Simulation summary

Within PBEsol+D3, Zn3Se2Te [P3m1] is found to have a cell volume per atom of 24.2 Å³/atom.